First-principles data

| formula | symmetry | theory | result |
|---|---|---|---|
| Br1 F1 Tl2 | R-3m | r²SCAN | cell volume V (hexagonal axes, 12 atoms) 336.0 Å³; volume per atom 28.00 Å³ |
| calcium tetraborate | Cmcm | PBEsol | cell volume 396.3 Å³; number of atoms in the cell 48 |
| Fe4 Nb1 Ti1 | P63mc | LDA | cell volume 140.9 Å³; number of formula units Z 2; volume per atom 11.74 Å³ |
| Cu2Au3 | I4/mmm | r²SCAN | conventional cell volume (10 atoms) 151.5 Å³; volume per atom 15.15 Å³ |
| copper ditelluride | P-3m1 | r²SCAN+rVV10 | conventional cell volume (Z = 1) 69.75 Å³ |
| niobium metal | Im-3m | PBE+D3 | unit-cell volume (2 atoms) 34.82 Å³ |
| C8 Mo1 Si6 W1 | Amm2 | PBEsol | unit cell volume (32 atoms) 356.6 Å³ |
| BiSb3SeTe5 | Cm | SevenNet-0+D3(BJ) (machine-learned potential) | unit-cell volume (20 atoms) 621.9 Å³; volume per atom 31.10 Å³ |
| Ca1 Cd1 S4 Si1 | I-4 | r²SCAN | unit cell volume 375.2 Å³; number of formula units Z 2; volume per atom 26.80 Å³ |
| Ga3 Hf5 N3 Zr1 | Cm | PET-OMAD-S (machine-learned potential) | volume of the unit cell 367.3 Å³; number of formula units Z 2 |
| Al1 Mg2 Y3 | P-3m1 | PET-OMat-S (machine-learned potential) | volume of the unit cell 155.0 Å³; number of formula units Z 1; volume per atom 25.84 Å³ |
| rock-salt calcium sulphide | - | LDA | conventional cell volume 172.1 Å³; number of atoms in the cell 8 |